Computed values

According to GGA-PBE, cubic TlDy (space group Pm3̄m, #221) has a cell volume (2 atoms) of 54.76 Å³ and a volume per atom of 27.38 Å³.
According to r²SCAN, orthorhombic PdCsTe (space group Pnma, #62) has a cell volume (Z = 4) of 443.2 Å³.
According to GGA-PBEsol, TaTiAl6 (space group Cmmm) has a cell volume (Z = 2) of 249.5 Å³.
According to MACE-MPA-0 (machine-learned potential), BaAg2O2 (space group I41/amd) has a cell volume of 394.7 Å³ and a number of atoms in the cell of 20.
According to LDA, rhombohedral BiGeSbSe₄ (space group R3m, #160) has a cell volume (hexagonal axes) of 523.8 Å³, a number of atoms in the cell of 21 and a volume per atom of 24.94 Å³.
At the GGA-PBEsol level, rhombohedral Al₃Ga₅Sb₈ (space group R3m, #160) shows a cell volume (hexagonal axes) of 1386 Å³, a number of formula units Z of 3 and a volume per atom of 28.87 Å³.
At the PET-OMat-S (machine-learned potential) level, cubic zirconium(IV) carbide shows a cell volume (Z = 4) of 104.5 Å³ and a volume per atom of 13.06 Å³.
According to HSE, monoclinic sodium cuprate(III) (space group C2/m, #12) has a cell volume of 274.1 Å³ and a number of atoms in the cell of 24.
At the rVV10 level, monoclinic ThZnBr₆ (space group C2/m, #12) shows a cell volume (16 atoms) of 512.4 Å³ and a volume per atom of 32.03 Å³.
At the r2SCAN+rVV10 level, monoclinic USc₂Cs₃Se₆ (space group C2/m, #12) shows a cell volume (Z = 2) of 731.3 Å³ and a volume per atom of 30.47 Å³.
According to GGA-PBE, cubic AlBeNiSc (space group F4̄3m, #216) has a cell volume (16 atoms) of 217.1 Å³.
According to GGA-PBEsol, tetragonal In₂AgCa₃ (space group P4/mmm, #123) has a cell volume (Z = 1) of 157.7 Å³ and a volume per atom of 26.29 Å³.